Compound, Symmetry, Method, Result
Y2SSe2, Immm, PBEsol, cell volume 268.0 Å³; number of formula units Z 2
Tc2MoPH2, P-6m2, r²SCAN, cell volume (6 atoms) 60.30 Å³; volume per atom 10.05 Å³
FeVO4, Cc, HSE06, cell volume (24 atoms) 253.9 Å³; volume per atom 10.58 Å³
Rb2NaGdH6, Fm-3m, HSE06, cell volume 759.6 Å³; number of atoms in the cell 40; volume per atom 18.99 Å³
M'-YTaO4, P2/c, PBEsol, cell volume (Z = 2) 145.3 Å³
ReAsTeO7, Pc, r2SCAN+rVV10, cell volume (Z = 2) 317.4 Å³; volume per atom 15.87 Å³
Ba15V32O128As2Se15, Pm, r²SCAN, cell volume (Z = 1) 2703 Å³
SrCa3N4H2, P1, r²SCAN, cell volume 155.2 Å³; number of formula units Z 1; volume per atom 15.52 Å³